When VYO$_3$(121) (Pnma) is calculated with r²SCAN, the ΔE_H* (anion site) is 0.01 eV.